{"formula": "SrBa2O3", "sg": "Immm", "case": "Imm2 order", "xc": "SevenNet-0 (machine-learned potential)", "relative energy E_rel (reference: Immm ordering) [meV/atom]": 0.000}